Calculated properties

PBEsol gives hexagonal SrHgPb (P6$_{3}$mc, no. 186) a cell volume V of 176.4 Å³, a number of formula units Z of 2 and a volume per atom of 29.39 Å³. PET-OMat-S (machine-learned potential) gives monoclinic BeCd$_{4}$S$_{2}$Te$_{3}$ (Cm, no. 8) a cell volume V of 586.3 Å³ and a number of formula units Z of 2. r2SCAN predicts that orthorhombic Li$_{2}$CrO$_{4}$ (Cmcm, no. 63) has a cell volume V (Z = 4) of 298.5 Å³. r2SCAN gives monoclinic SrHf$_{5}$ (P2/m, no. 10) a cell volume V of 151.2 Å³ and a number of formula units Z of 1.